DFT-r2SCAN gives tetragonal Ca10Sb4O3 (I4/mmm, #139) an energy above hull of 81 meV/atom, a cohesive energy of 4.16 eV/atom, a states at Fermi level of 0.36 per eV per atom, an unenhanced Sommerfeld coefficient of 14.4 mJ/(mol K²), a density of 3.89 g/cm³ and a formation energy with spin-orbit coupling of -1.829 eV/atom.